With r2SCAN, we obtain for tetragonal Ge2 Mg1 Y2 (#127) a ρ(300 K) of 33 uOhm cm.